When hole-type charge carriers in monoclinic CaZn(SO4)2 in C2/m is calculated with HSE06 with spin–orbit coupling, the Seebeck coefficient at 900 K and a carrier concentration of 1e+18 cm⁻³ is 841 uV/K, the Seebeck coefficient at 900 K and a carrier concentration of 1e+19 cm⁻³ is 643 uV/K, the Seebeck coefficient at 900 K and a carrier concentration of 1e+20 cm⁻³ is 446 uV/K and the Seebeck coefficient at 900 K and a carrier concentration of 1e+21 cm⁻³ is 254 uV/K.
When cubic Ga8SbAs7 in F-43m is calculated with HSE06 with spin–orbit coupling, the Seebeck coefficient α at 600 K without doping is -472 uV/K and the Seebeck coefficient α at 900 K without doping is -306 uV/K.